When NpAgTlCl6 [#163] is calculated with r²SCAN+U, the opposite-spin valence band edge below the VBM is 0.04 eV and the opposite-spin conduction band edge above the CBM is 0.69 eV.

We ran r²SCAN on Eu2GeB2O8 [#60] and found that its opposite-spin valence band edge below the VBM is 0.60 eV and its opposite-spin conduction band edge above the CBM is 3.86 eV.

We ran r²SCAN+rVV10 on FeY6I10 [#2] and found that its opposite-spin valence band edge below the VBM is 0.36 eV and its opposite-spin conduction band edge above the CBM is 0.58 eV.

We ran r²SCAN+rVV10 on C10H20Cl2CuN4O10 [#2] and found that its opposite-spin valence band edge below the VBM is 0.04 eV and its opposite-spin conduction band edge above the CBM is 1.75 eV.

When Cu2CeNaCl8 [#2] is calculated with r²SCAN+U, the opposite-spin valence band edge below the VBM is 0.50 eV and the opposite-spin conduction band edge above the CBM is 0.29 eV.

When MnCdCaF6 [#102] is calculated with r²SCAN+U, the opposite-spin valence band edge below the VBM is 2.54 eV and the opposite-spin conduction band edge above the CBM is 0.27 eV.

When PuCd3Tl2F12 [#166] is calculated with r²SCAN+U, the opposite-spin valence band edge below the VBM is 0.19 eV and the opposite-spin conduction band edge above the CBM is 0.94 eV.

When UCuBi2S6 [#146] is calculated with r²SCAN+rVV10, the opposite-spin valence band edge below the VBM is 0.03 eV and the opposite-spin conduction band edge above the CBM is 0.43 eV.

When K2Fe(SO4)2·6H2O [#14] is calculated with r²SCAN+U, the opposite-spin valence band edge below the VBM is 1.35 eV and the opposite-spin conduction band edge above the CBM is 0.01 eV.